Computed values

crystal & space group & case & method & remark & result \\
\hline
hcp Cd & - & at 4 gigapascals & PET-OMat-S (machine-learned potential) & without LO-TO splitting & highest Γ-point phonon frequency 146 cm-1 \\
LiIr2Be & Fm-3m & - & GGA-PBE & - & theoretical density 14.58 g/cm3; ΔE vs. competing phases 204 meV atom⁻¹; atomization energy per atom 5.20 eV per atom; DOS at the Fermi level 0.86 per eV per atom \\
PrNiSi$_2$ (praseodymium nickel silicide) & Cmcm & - & GGA-PBE & 4f moments left out & net magnetization 0.00 Bohr magnetons per atom \\
Na$_2$HgO$_2$ (sodium mercury oxide) & I4/mmm & - & G₀W₀@r2SCAN (with r2SCAN's spin-orbit coupling added) & - & calculated G0W0+SOC direct band gap 3.48 eV; smallest vertical gap minus band gap by single-shot GW including spin-orbit effects 0.14 eV \\
Mo1 S1 Te1 & P$\bar{3}$m1 & 2D sheet, 2L & PBE+D3(BJ) & - & cleavage energy 0.52 J/m² \\
LaNb4O6 & P4/mmm & - & r²SCAN & - & theoretical density 7.20 g/cm3; atomization energy per atom 6.89 eV per atom; DOS at the Fermi level 0.38 per eV per atom \\
Cu1 Ga2 P1 S6 & Cc & - & LDA & - & mean atomic volume 19.4 Å^3/atom \\
Ag2YBiS4 & R-3m & - & r²SCAN & - & net magnetization 0.00 Bohr magnetons per atom \\
BeZnS$_2$ (beryllium zinc sulfide) & P3m1 & +1% axial strain in the [0001] direction & SevenNet-0 (machine-learned potential) & - & mean atomic volume 17.5 Å^3/atom \\
Te3I & R-3m & - & r2SCAN+rVV10 & - & layer exfoliation energy 16.5 meV/Å² \\
tetragonal CsAuCl$_3$ perovskite & I4/mmm & gap: own, wavelength: 589, thickness: 30 & r²SCAN & - & calculated absorption onset offset E$_{onset}$ − E$_g$ 0.03 eV; calculated Kane energy parameter of the lowest vertical band-to-band transition 2.83 eV; difference in optical absorption threshold between polarizations 0.81 eV; absorption coefficient at 589 nm 26.67 per μm; theoretical maximum solar cell efficiency for a film 30 nm thick 16.6 %; n at 589 nm 1.31 \\
Ba-Pt compound BaPt$_5$ & P6/mmm & - & r²SCAN & - & width of the energy window where the principal components of Re ε differ in sign 0.00 eV; C* 1; CIELAB lightness 83; CIELAB red–green component -1; b* -1; plasma energy (minimum over polarisation directions) 4.08 eV \\